Computed values

BeF₂H₂O₆SSr₂ in C2 by hybrid DFT (HSE06) → volume of the conventional unit cell 343.6 Å³, number of formula units Z 2, volume per atom 12.27 Å³
LaYO₃ (lanthanum yttrium oxide) in R-3 by DFT (r2SCAN) → unit cell volume (hexagonal axes, 30 atoms) 481.4 Å³